compound & symmetry & method & remark & result \\
\hline
CsSnBrCl$_{2}$ & No. 140 & r²SCAN+rVV10 & - & energy above the convex hull 14 meV/atom; cohesive energy per atom 3.26 eV atom⁻¹; density 3.87 g/cc; formation enthalpy with spin-orbit coupling -1.581 eV atom⁻¹ \\
KFeCr$_{2}$O$_{8}$ & No. 147 & r²SCAN+U & - & energy above the convex hull 5 meV/atom; density 3.10 g/cc \\
Rb4PoO & Cmcm & r²SCAN+rVV10 & - & energy above the convex hull 16 meV/atom; cohesive energy per atom 2.55 eV atom⁻¹; density 4.32 g/cc; formation enthalpy with spin-orbit coupling -1.081 eV atom⁻¹ \\
BaSr$_{4}$Tl$_{5}$ & No. 123 & r2SCAN & - & energy above the convex hull 0.0 meV/atom; cohesive energy per atom 2.49 eV atom⁻¹; density 7.14 g/cc; formation enthalpy with spin-orbit coupling -0.581 eV atom⁻¹ \\
TlGe3TaO9 & P-6c2 & r2SCAN & - & energy above the convex hull 15 meV/atom; cohesive energy per atom 5.42 eV atom⁻¹; density 5.66 g/cc; formation enthalpy with spin-orbit coupling -2.032 eV atom⁻¹ \\
Ba$_{2}$Re$_{6}$S$_{11}$ & No. 167 & r2SCAN & - & energy above the convex hull 0.0 meV/atom; cohesive energy per atom 5.37 eV atom⁻¹; density 7.31 g/cc; formation enthalpy with spin-orbit coupling -1.036 eV atom⁻¹ \\
M'-type TbTaO4 & - & r2SCAN & 4f levels left out & energy above the convex hull 0.0 meV/atom; density 9.05 g/cc; formation enthalpy with spin-orbit coupling -3.559 eV atom⁻¹ \\
CaReO4Cl & C2/m & r2SCAN & - & energy above the convex hull 11 meV/atom; cohesive energy per atom 5.46 eV atom⁻¹; density 3.71 g/cc; formation enthalpy with spin-orbit coupling -2.265 eV atom⁻¹ \\
NH4Zn(HPO4)(H2PO4) & P21/c & r²SCAN+rVV10 & - & energy above the convex hull 3 meV/atom; cohesive energy per atom 4.32 eV atom⁻¹; density 2.51 g/cc \\
Dy6CrSi2S14 & P1 & r2SCAN & 4f levels left out & energy above the convex hull 0.0 meV/atom; density 5.37 g/cc; net magnetisation without the 4f contribution 0.00 μB per formula unit \\
C$_{16}$H$_{16}$BrNO$_{3}$ & No. 2 & r²SCAN+rVV10 & - & energy above the convex hull 285 meV/atom; cohesive energy per atom 4.87 eV atom⁻¹; density 1.63 g/cc \\
Nb2Fe2BiSb & Pm & r2SCAN & - & energy above the convex hull 141 meV/atom; cohesive energy per atom 4.55 eV atom⁻¹; density 9.73 g/cc; formation enthalpy with spin-orbit coupling -0.019 eV atom⁻¹ \\
Rb$_{2}$Fe$_{2}$Br$_{7}$ & No. 1 & r²SCAN+U+rVV10 & - & energy above the convex hull 59 meV/atom; density 3.69 g/cc \\
KAtBr2 & R-3m & r²SCAN+rVV10 & - & energy above the convex hull 58 meV/atom; density 3.67 g/cc; formation enthalpy with spin-orbit coupling -1.040 eV atom⁻¹ \\
Hg$_{3}$In$_{2}$S$_{6}$ & No. 146 & r²SCAN+rVV10 & - & energy above the convex hull 66 meV/atom; cohesive energy per atom 2.80 eV atom⁻¹; density 6.01 g/cc; formation enthalpy with spin-orbit coupling -0.444 eV atom⁻¹ \\
C$_{11}$H$_{11}$I$_{2}$N$_{5}$O$_{4}$ & No. 15 & r²SCAN+rVV10 & - & energy above the convex hull 270 meV/atom; cohesive energy per atom 4.74 eV atom⁻¹; density 2.38 g/cc; formation enthalpy with spin-orbit coupling -0.233 eV atom⁻¹ \\